According to PBEsol, TiCoSi (space group Pnma) has a cell volume of 151.6 Å³ and a number of atoms in the cell of 12.
According to PBE+D3(BJ), S (space group Pbam) has a cell volume of 79.85 Å³ and a number of atoms in the cell of 4.
At the r2SCANh level, calcite CaCO3 shows a cell volume (hexagonal axes) of 366.3 Å³ and a number of atoms in the cell of 30.
According to PBEsol, Mg2Fe2Ge2N (space group C2/m) has a cell volume of 197.0 Å³, a number of atoms in the cell of 14 and a volume per atom of 14.07 Å³.